{"formula": "Si₂(CN₂)N₂", "sg": "Aea2", "case": "Ta substitutional on C, in equilibrium with the host's decomposition products", "xc": "r2SCAN with HSE06 band edges", "remark": "further charges may be stable", "formation energy for E_F in the middle of the band gap [eV]": 4.63}
{"formula": "LiPb2BiO4", "sg": "Pmmn", "xc": "r2SCAN+rVV10 shifted to the HSE06 gap", "computed excess of the optical onset over the energy gap [eV]": 0.33, "lowest photon energy with direct absorption coefficient α_dir ≥ 10 μm⁻¹ [eV]": 3.82, "linear absorption coefficient (direct transitions, 589 nm) [per μm]": 0.00, "ideal solar cell efficiency for a 0.5 μm thick absorber with direct absorption only [%]": 4.4}
{"formula": "Ba₈In₂Ga", "sg": "C2/m", "xc": "r²SCAN", "elastic tensor component C44 [GPa]": 11.6, "elastic tensor component C55 [GPa]": 6.7, "elastic tensor component C66 [GPa]": 11.8, "elastic tensor component C15 [GPa]": -3.0, "elastic tensor component C25 [GPa]": -0.2, "elastic tensor component C35 [GPa]": -0.3}
{"formula": "Na2HoSbS4", "sg": "P2/m", "xc": "r²SCAN", "formation energy per atom [eV per atom]": -1.45}
{"formula": "Sr2Ni3CuSb4", "sg": "P-4m2", "xc": "r²SCAN", "ε_2^inter(0.5 eV)": 53, "ε_2^inter(0.75 eV)": 37, "ε_2^inter(1 eV)": 24, "ε_2^inter(1.25 eV)": 14, "ε_2^inter(1.5 eV)": 11, "ε_2^inter(2 eV)": 6.1}
{"formula": "Re₃S₅Se", "sg": "P3m1", "xc": "HSE06+D3(BJ)", "N(E) within ~0.2 eV of E_F [states/eV per atom]": 0.639}
{"formula": "Sc₂HfIr₃", "sg": "Cmmm", "xc": "r²SCAN", "principal component of the electric field gradient at the scandium site [×10²¹ V/m²]": -0.93, "(V_xx − V_yy)/V_zz at the Sc site": 0.31, "absolute value of the nuclear quadrupole coupling constant of scandium [MHz]": 4.97, "highest Sc NQR frequency [MHz]": 1.05}
{"formula": "TiGa₃", "sg": "I4/mmm", "xc": "r²SCAN", "unscreened plasma frequency [eV]": 4.27, "square root of the mean-square Fermi velocity [×10⁵ m/s]": 6.37, "ρ_0λ product [×10⁻¹⁶ Ω m²]": 18.5, "plasma frequency along the direction where it is lowest [eV]": 3.14, "largest principal plasma frequency [eV]": 4.74, "ρλ product along the best axis [×10⁻¹⁶ Ω m²]": 15.3}
{"formula": "Ba₂SrY₂Cu₂PtO₁₀", "sg": "C2/m", "xc": "r²SCAN", "cell volume per atom [Å³/atom]": 14.0}
{"formula": "Ba4Hg2BiAsSb2", "sg": "Pm", "xc": "r²SCAN", "maximum phonon frequency at Γ (simulation cell) [cm-1]": 157.3}
{"formula": "CaGa₂As₂", "sg": "P6₃/mmc", "xc": "HSE06 with spin–orbit coupling", "thermoelectric power of the undoped crystal at 600 K [μV/K]": 76, "thermoelectric power of the undoped crystal at 900 K [μV/K]": 28}
{"formula": "CdSnS₂", "sg": "P4/mmm", "case": "lattice parameters set to CdPbS₂ values", "xc": "HSEsol", "remark": "without LO-TO splitting", "highest-frequency Γ mode without LO–TO splitting [cm-1]": 170}
{"formula": "LaMg₂PtGe", "sg": "I4mm", "xc": "r²SCAN", "ε_2^inter(0.5 eV)": 13, "ε_2^inter(0.75 eV)": 10, "ε_2^inter(1 eV)": 16, "ε_2^inter(1.25 eV)": 21, "ε_2^inter(1.5 eV)": 26, "ε_2^inter(2 eV)": 24}
{"formula": "CaInP", "sg": "P3m1", "xc": "r2SCAN with spin–orbit coupling", "valence-band spin splitting Δ_v [meV]": 0.00, "coefficient α of the SOC-induced valence-band spin splitting [eV Å]": 0.12, "conduction-band spin splitting [meV]": 34}
{"formula": "Ni₃Pt₂Cu₃", "sg": "Pmmm", "xc": "r²SCAN", "elastic tensor component C11 [GPa]": 264, "elastic tensor component C12 [GPa]": 180, "elastic tensor component C13 [GPa]": 164, "elastic tensor component C22 [GPa]": 264, "elastic tensor component C23 [GPa]": 179, "elastic tensor component C33 [GPa]": 261}
{"formula": "monoclinic HfO₂", "case": "uniaxial [001] strain of +3%", "xc": "evGW0@PBEsol", "computed energy gap [eV]": 6.09, "experiment": "unstrained HfO2 (monoclinic, P21/c): band gap 5.7 eV"}
{"formula": "PdIn₂Sn₂", "sg": "I4₁/amd", "xc": "r²SCAN", "⟨q_Bader⟩(Pd) [e]": -0.74, "⟨q_Bader⟩(In) [e]": 0.34, "⟨q_Bader⟩(Sn) [e]": 0.02}
{"formula": "LaMo₃(BO₃)₄", "sg": "R32", "case": "at T = 600 K", "xc": "r2SCAN+U", "lattice thermal conductivity κ_L [W/m-K]": 1.8, "monoisotopic lattice thermal conductivity [W/m-K]": 1.8, "lattice thermal conductivity at a crystallite size of 100 nm [W/m-K]": 1.6, "lattice component of thermal diffusivity [mm²/s]": 0.56, "C_V/V [MJ/(m³ K)]": 3.11, "anharmonic linewidth/frequency (heat-capacity-weighted, %)": 5.4}
{"formula": "ordered Mg₀.₅Cd₀.₅Te", "sg": "Cm", "case": "Cd self-interstitial", "xc": "r2SCAN+rVV10 with HSE06 band edges", "remark": "further charges may be stable", "number of unpaired spins in charge state +2": 0.00, "number of unpaired spins in charge state +1": 1, "number of unpaired spins in charge state 0": 0.00}
{"formula": "Co₃Sn₂Ge₂", "sg": "Immm", "xc": "r2SCAN+rVV10", "formation energy per atom [eV per atom]": 0.14}
{"formula": "KCu2TaSe4", "sg": "Pm", "case": "neutral K vacancy, 32-atom cell", "xc": "AM05", "computed largest gap near E_F [eV]": 1.738, "computed energy separation between the highest filled and lowest empty states [eV]": 0.000}
{"formula": "YWO₄Br", "sg": "C2/m", "xc": "r²SCAN", "formation energy per atom [eV per atom]": -2.74}
{"formula": "Cs₃Eu₄Cl₁₂", "sg": "Im-3", "xc": "HSE", "computed energy gap [eV]": 0.00}
{"formula": "cubic Y₂O₃", "case": "N substitutional on O", "xc": "HSE", "remark": "shallow levels aren't counted", "max. stable charge state [e]": 4, "most negative stable charge state [e]": -1}